compound	space group	case	method	remark	result
N57.14Si42.86 glass	-	hydrogen-on-nitrogen substitution (HN)	HSE06	this method missed its lab check in oxides; a learned potential made the glass	1σ site-to-site variation in the vertical trap level above EV, charge state change +1 to +2 0.67 eV; 1σ site-to-site variation in the vertical trap level above EV, charge state change +1 to 0 0.82 eV
Tl3AgU2S6	C2/m, No. 12	-	r2SCAN+rVV10	-	U 5f electron count per atom (filled states) 2.9; occupied U 5f band center relative to the Fermi level -1.16 eV; S 3p electron count per atom (filled states) 4.5; occupied S 3p band center relative to the Fermi level -3.34 eV
W2GaSi3	P4mm, No. 99	-	LDA	-	E_form -0.30 eV per atom
Y10RuAl3	P63/mmc, No. 194	-	r²SCAN	-	average interband ε₂ between 800 and 2500 nm 36
Ti3GaC	Pm-3m, No. 221	-	r²SCAN	-	volume per atom 14.2 Å³/atom
α-Al2O3	R-3c, No. 167	copper–lanthanum defect pair (Cu_i–La_Al)	HSE06	the host may rearrange around La_Al–Cu_i(-1)	spin magnetic moment in the -1 charge state 0 Bohr magnetons
SnN2Te2	C2/m, No. 12	-	r2SCAN+rVV10	-	Drude plasma energy ħΩ_p 1.11 eV; rms band velocity at the Fermi level 2.33 ×10⁵ m/s; ρλ 105 ×10⁻¹⁶ Ω m²; minimum unscreened plasma frequency 0.13 eV; max. plasma freq. 1.37 eV; ρλ product along the best axis 68.7 ×10⁻¹⁶ Ω m²
lanthanum orthoferrite (LaFeO3)	-	at T = 300 K	r2SCAN+U	-	phononic part of the thermal conductivity 4.9 W/(m·K); lattice thermal conductivity κ_pure of isotopically pure material 5.0 W/(m·K); phonon thermal conductivity κph in grains of size 100 nm 3.2 W/(m·K); phonon thermal diffusivity Dph 1.8 mm²/s; heat capacity at constant volume (Cv) 2.78 MJ/(m³ K); anharmonic phonon linewidth as a percentage of phonon frequency (weighted by heat capacity) 2.9
Ca3Ru2Ga9	Immm, No. 71	-	r²SCAN	-	modulus of rigidity 50.6 GPa; E 126 GPa; Poisson's coefficient ν 0.25; mass density 6.23 g/cm3; bulk modulus (K) 82.7 GPa; universal elastic anisotropy index 0.26
SrAu3Zn2	Cmcm, No. 63	-	r²SCAN	-	real dielectric function ε1(633 nm) -12; imaginary part of the dielectric function at 633 nm 21
cubic SrSe(100) on rhombohedral Sb2Te3(0001)	-	-	r2SCAN+rVV10 with HSE06 band edges	-	valence-band edge of SrSe above that of Sb2Te3 -0.321 eV; conduction-band edge of SrSe above that of Sb2Te3 2.41 eV
PdPt3In	Pnma, No. 62	-	r²SCAN	-	electronic density of states N(EF) with SO coupling 0.84 per eV per atom